Simulation summary

PaZrSb (I4/mmm) / r²SCAN+rVV10 / unit cell volume: 299.0 Å³ / number of formula units Z: 4 / volume per atom: 24.92 Å³